Computed values

NiRh2Te4 (C2/m, #12) was studied in PBEsol+DMFT at 600 K with a fixed double counting, where its spectral weight on magnetic ions normalised to the total at the poorer edge of the DMFT energy gap, assigned 0 if there is no gap or a broad band sets it equals 0.00 %.
a (10-14)-oriented MgAl10O16 surface (R3m, #160) was studied in r²SCAN (remark: may be polar), where its surface energy σ equals 1.87 J/m^2.
Within r2SCAN+rVV10, cubic Pt(100) on top of hexagonal WB2(10-13), lattice match 2 is found to have a separation work of 4.70 J/m^2, a shortest film–substrate distance of 2.06 Å and a Φ(Pt) − Φ(WB2) of 1.10 eV.
Within r²SCAN, TiMo3As4 (Pm, #6) is found to have a stiffness matrix element C11 of 233 GPa, a stiffness matrix element C12 of 103 GPa, a stiffness matrix element C13 of 145 GPa, a stiffness matrix element C22 of 214 GPa, a stiffness matrix element C23 of 110 GPa and a stiffness matrix element C33 of 289 GPa.